Computed values

* BaSm$_2$FeS$_5$ (I4/mcm): DFT (r2SCAN) zz component of the Ba electric-field-gradient tensor in its principal axis system -4.02 ×10²¹ V/m², η of the EFG at Ba 0.00, magnitude of the Ba quadrupole coupling constant 22.9 MHz, highest nuclear quadrupole resonance frequency of barium 11.5 MHz, zz component of the Fe electric-field-gradient tensor in its principal axis system -5.03 ×10²¹ V/m², η of the EFG at Fe 0.01